Computed values

Within r2SCAN with hybrid band edges, amorphous TiO2 in contact with Si(001) (remark: a learned potential made the glass; doubtful; this method failed its lab check) is found to have an IPE barrier Φe of 1.20 eV.

Within r2SCAN meta-GGA, orthorhombic Cu4Zr2ScSi4 (#71) is found to have a N(EF) of 0.35 per eV per atom.

monoclinic La3CSe2 (#15) was studied in r2SCAN+rVV10, where its ε1 at 633 nm equals 7.0 and its optical dielectric constant (imaginary part, 633 nm) equals 5.3.

Within r2SCAN meta-GGA, tetragonal RuNiMgP2 (#119) is found to have a magnitude of the Ni quadrupole coupling constant of 6.83 MHz, a highest Ni NQR frequency of 3.41 MHz, a principal component of the electric field gradient at the ruthenium site of -2.27 ×10²¹ V/m², a Ru-site field-gradient asymmetry parameter of 0.00, a magnitude of the Ru quadrupole coupling constant of 25.2 MHz and a highest Ru NQR frequency of 7.56 MHz.

Within r2SCAN meta-GGA, orthorhombic LaK5O4 (#71) is found to have a nearest-neighbour La–O distance of 2.51 angstrom and a nearest-neighbour K–O distance of 2.57 angstrom.

orthorhombic AuCuPt (#63) was studied in r2SCAN meta-GGA, where its ε1 at 633 nm equals -9.8 and its optical dielectric constant (imaginary part, 633 nm) equals 19.

Within r2SCAN+rVV10, the (011) facet of orthorhombic BaTeS3 (#62) (terminated by half a plane of Te over S) is found to have a computed electronic band gap of the surface of 2.12 eV.

Within r2SCAN meta-GGA, the (114) surface of Mn3Co4Ge (I4/mmm) (ending in Mn3Co4Ge over Mn3Co4Ge) is found to have a Δz of surface Co (positive away from the slab center) of 0.06 angstrom, a Δz of surface Mn (positive away from the slab center) of -0.02 angstrom and a Δz of surface Ge (positive away from the slab center) of -0.08 angstrom.

Within r2SCAN+rVV10, AgGeTeS (Cm) is found to have an orbital-resolved DOS at EF for Ag 4d (eV⁻¹ per Ag atom) of 0.046, an orbital-resolved DOS at EF for Ge 4s (eV⁻¹ per Ge atom) of 0.10, an orbital-resolved DOS at EF for Ge 4p (eV⁻¹ per Ge atom) of 0.13, an orbital-resolved DOS at EF for Te 5s (eV⁻¹ per Te atom) of 0.021, an orbital-resolved DOS at EF for Te 5p (eV⁻¹ per Te atom) of 0.24 and an orbital-resolved DOS at EF for S 3p (eV⁻¹ per S atom) of 0.12.

Within r2SCAN+U, monoclinic NiLi2O3 (#12) is found to have a formation energy of -1.6 eV/atom.

Within PET-OMAD-S (machine-learned potential), trigonal Au6GeBi2 (#164) is found to have a V/N of 20 Å3/atom.

hexagonal ordered Sr0.5Ca0.5Sn3 (#187) was studied in r2SCAN meta-GGA, where its ratio of absorption cross-section to particle volume for a small sphere suspended in water at wavelengths of 400 to 700 nm equals 12 μm²/μm³ and its ratio of absorption cross-section to particle volume for a small sphere suspended in water at wavelengths of 700 to 1350 nm equals 2.7 μm²/μm³.

tetragonal AlAgMg14 (#123) was studied in r2SCAN meta-GGA, where its ħω_p (intraband, unscreened) equals 6.63 eV, its smallest eigenvalue of the unscreened plasma frequency tensor equals 6.46 eV, its position of the lowest plasmon resonance equals 11.09 eV, its −Re(ε)/Im(ε) at a wavelength of 633 nm equals 3.1, its solar absorptance at zero transmittance equals 11 % and its T_vis of a 10 nm film equals 23 %.

The (010) facet of orthorhombic CdRb2FCl3 (#71) (12.9 Å film) was studied in HSE06 hybrid DFT, where its surface electron affinity χ equals 2.3 eV.

Within r2SCAN+rVV10, tetragonal Sn4SbTe5 (#139) is found to have a V/N of 31 Å3/atom.

Within r2SCAN+U, hexagonal V3CsF9 (#191) is found to have a net magnetic moment μ of 0.5 μB per atom.

Within r2SCAN meta-GGA, rhombohedral TiAl2SrO6 (#155) (on the lattice of SrAl2ZrO6) is found to have an electron effective mass m* of 1.41 m_e.

Within HSE06 hybrid DFT, the (11-20) facet of rhombohedral HgCaBr2 (#166) (8.3 Å film) is found to have a surface electron affinity χ of 2.2 eV.

Within r2SCAN meta-GGA, the (001) facet of tetragonal Zn4ZrY3 (#123) (terminated by Zn over Y, Zn, Y, Zn and Zr) is found to have an E_vac − EF of 4.2 eV.

tetragonal Ga2Pt2FeMnTi2 (#115) was studied in r2SCAN meta-GGA, where its free-carrier plasma frequency equals 2.45 eV, its √⟨v_F²⟩ equals 2.32 ×10⁵ m/s, its λ × ρ0 equals 20.9 ×10⁻¹⁶ Ω m², its ωp,min equals 2.39 eV, its largest principal plasma frequency equals 2.48 eV and its ρλ product along the best axis equals 19.8 ×10⁻¹⁶ Ω m².

Within r2SCAN+rVV10 with HSE06 band edges, LiBr(100) (Fm-3m) deposited on MgAs4(100) (P41212), coincidence cell 2 is found to have a hole barrier from the film into the substrate of -2.17 eV and an electron barrier from the substrate into the film of 2.56 eV.

tetragonal NiFeGe4 (#140) was studied in r2SCAN+SOC, where its magnetocrystalline anisotropy constant equals 0.51 MJ/m³ and its anisotropy energy E_ani equals 0.27 meV per magnetic atom.

Nb2Os (P-3m1) was studied in MACE-MPA-0 (machine-learned potential), where its C44 equals 91.19 GPa, its Poisson's ratio from the Hill-averaged bulk and shear moduli equals 0.364, its isotropic aggregate VP equals 5.555 km/s, its isotropic aggregate VS equals 2.568 km/s and its Debye temperature ΘD from the average sound velocity equals 336.6 K.

Within r2SCAN meta-GGA, orthorhombic MgPb2SSe2 (#44) (+1.5% uniaxial strain along [100]) is found to have a lowest q = 0 optical phonon frequency ν_opt (minus sign if imaginary) of -28.99 cm⁻¹, a mean high-frequency relative permittivity of 11.16 and a polarization-averaged long-wavelength refractive index of 3.341.